Within r²SCAN, MgNa₆Cl₈ Suzuki phase is found to have an average sound velocity vm of 2.94 km/s, a maximum sound velocity over all directions of 4.80 km/s, a minimum sound velocity over all directions of 2.46 km/s, an acoustic impedance Z (polycrystal) of 9.7 MRayl and a Cahill's glass limit of the phonon thermal conductivity at room temperature of 0.63 W/m-K.

antifluorite Mg₂Ge (Fm3̄m) was studied in r²SCAN, where its average sound velocity vm equals 4.38 km/s, its maximum sound velocity over all directions equals 6.31 km/s, its minimum sound velocity over all directions equals 3.94 km/s, its acoustic impedance Z (polycrystal) equals 19.5 MRayl and its Cahill's glass limit of the phonon thermal conductivity at room temperature equals 0.90 W/m-K.